When BiNd2O2 (Cmce, #64) is calculated with r2SCAN+rVV10, the volume of the conventional unit cell (40 atoms) is 891.2 Å³ and the volume per atom is 22.28 Å³. When Pd2Se3 (R-3m) is calculated with rVV10, the volume of the unit cell (hexagonal axes) is 304.8 Å³ and the number of atoms in the cell is 15.